triclinic Cr₂MnSe₄ (space group P1̄, #2) was studied in r2SCAN (remark: doubtful), where its volume of the unit cell (7 atoms) equals 142.3 Å³. FrLiMgS2 (space group I-4m2) was studied in r²SCAN+rVV10, where its cell volume V (Z = 2) equals 250.4 Å³ and its volume per atom equals 25.04 Å³.